Calculated properties

AM05 gives AuSn (Cmcm) a density of electronic states g(E) within roughly 0.2 eV on either side of the Fermi level of 0.445 states/eV per atom and a mean Fermi velocity ⟨v_F⟩ of 10.43 10⁵ m/s.